First-principles data

LiAlGeN2 (P-3m1) by r2SCAN+rVV10 -> shear modulus 35.7 GPa, Young's modulus 90.8 GPa
GeSi5 (I-4m2) by MS2 -> theoretical widest gap near the Fermi level 1.015 eV, theoretical gap between filled and empty levels 1.015 eV
Zr3Bi (Pm-3n) by the learned potential PET-MAD, at its own relaxed structure and not DFT's -> volume in a learned potential, at its own relaxed structure 23.05 Å³ per atom, formation energy in a learned potential, at its own relaxed structures -0.355 eV per atom, energy above rivals in a learned potential, at its own relaxed structures -43 meV per atom
ScPt4Ga (#123) by r2SCAN -> shear modulus 83.3 GPa, Young's modulus 221 GPa
TiNF (Pbcm) by r2SCAN+rVV10 -> static permittivity 37
U2OsC2 (#139) by PBEsol, fully quasi-harmonic -> mean linear thermal expansion at 300 K in the full quasi-harmonic approximation by PBEsol 5.8 10⁻⁶/K
PtCu3 (Pm-3m) by r2SCAN (remark: doubtful) -> electron-phonon coupling constant λ 0.126, electrons' mean free path at 300 K 30.55 nm
antifluorite Li2Te (#225) by PBEsol+D3(BJ) -> lowest optical phonon at the zone centre (negative if imaginary) 292.7 cm⁻¹
InTe (Fm-3m), -1% biaxial strain in the (111) plane by PBEsol (remark: doubtful) -> energy relative to the unstrained cell 1.177 meV/atom
LiAs3O4Cl2 (#1) by r2SCAN+rVV10 -> density 3.80 g/cm³, cohesive energy 3.87 eV/atom
Cs2Pb3S4 (C2/c) by r2SCAN+rVV10 -> shear modulus 10 GPa, Young's modulus 24 GPa
VNb2CN2 (#139) by LDA (remark: doubtful: it includes the strain energy of another functional's geometry) -> energy of formation -1.3 eV/atom